{"compound": "aluminum indium arsenide (Al3InAs4)", "space_group": "P-43m", "method": "BLYP", "volume of the unit cell (8 atoms) [Å³]": 208.1}
{"compound": "Rh7Sn intermetallic", "space_group": "Fm-3m", "method": "PET-MAD-S 1.6 (machine-learned potential)", "volume of the unit cell (32 atoms) [Å³]": 457.9}
{"compound": "Hf2InGe", "space_group": "P4/mmm", "method": "DFT-PBEsol", "volume of the unit cell [Å³]": 77.08, "number of formula units Z": 1}
{"compound": "Sn3SiC4", "space_group": "P-43m", "method": "DFT-PBEsol", "volume of the unit cell [Å³]": 114.5, "number of atoms in the cell": 8}
{"compound": "Hg2GeSe4", "space_group": "I-4", "method": "DFT-PBEsol", "volume of the unit cell (Z = 2) [Å³]": 365.4}
{"compound": "Ga8As7N", "space_group": "P3m1", "method": "DFT-PBEsol", "volume of the unit cell (Z = 1) [Å³]": 335.2}
{"compound": "CsIO3", "space_group": "Pmn21", "method": "MACE-MPA-0 (machine-learned potential)", "volume of the unit cell [Å³]": 221.2, "number of formula units Z": 2}
{"compound": "HfAg4 intermetallic", "space_group": "I4/m", "method": "DFT-r2SCAN", "volume of the unit cell (10 atoms) [Å³]": 177.1, "volume per atom [Å³]": 17.71}
{"compound": "SrAu2Sn2 intermetallic", "space_group": "P21/m", "method": "DFT-r2SCAN", "volume of the unit cell [Å³]": 251.9, "number of atoms in the cell": 10, "volume per atom [Å³]": 25.19}
{"compound": "lanthanum magnesium nickel oxide (La2MgNiO6)", "space_group": "R-3", "method": "r2SCAN+U+rVV10", "volume of the unit cell (hexagonal axes, Z = 3) [Å³]": 338.7}
{"compound": "Ge3SnSeTe3", "space_group": "R3m", "method": "DFT-r2SCAN", "volume of the unit cell (hexagonal axes) [Å³]": 675.3, "number of formula units Z": 3}
{"compound": "Sc2Sb2SeSTe4", "space_group": "Imm2", "method": "DFT-PBE", "volume of the unit cell [Å³]": 574.8, "number of atoms in the cell": 20}
{"compound": "beryllium mercury sulfide (BeHgS2)", "space_group": "P-4m2", "method": "PET-OMAD-S (machine-learned potential)", "volume of the unit cell (Z = 1) [Å³]": 75.99}
{"compound": "HgZn3S2Se2", "space_group": "R3m", "method": "MACE-MPA-0 (machine-learned potential)", "volume of the unit cell (hexagonal axes) [Å³]": 562.2, "number of atoms in the cell": 24}
{"compound": "cobalt nickel vanadium selenide (CoNiV4Se8)", "space_group": "P-1", "method": "PET-OMAD-S (machine-learned potential)", "volume of the unit cell [Å³]": 226.4, "number of atoms in the cell": 14}
{"compound": "scandium nickel silicide (Sc2Ni3Si)", "space_group": "R-3m", "method": "DFT-r2SCAN", "volume of the unit cell (hexagonal axes) [Å³]": 245.3, "number of atoms in the cell": 18}